Computed values

Formula  Space group  Functional  Zero-point energy by r2SCAN [meV per atom]  Vibrational entropy at 298 K by r2SCAN [J/(mol K)]  Harmonic heat capacity at 298 K by r2SCAN [J/(mol K)]
Ca26CrS27  I4/mmm  harmonic phonons (r2SCAN, with PBEsol+U's Born charges)  37.2  1523  1242